Computed values

ordered Hf0.8Ti0.2Si (Immm) / PET-OMat-S (machine-learned potential) / volume of the conventional unit cell 374.2 Å³ / number of atoms in the cell 20 / volume per atom 18.71 Å³
ordered Ge0.5Si0.5C (R3m) / SOGGA11 / volume of the conventional unit cell (hexagonal axes) 137.7 Å³ / number of atoms in the cell 12 / volume per atom 11.48 Å³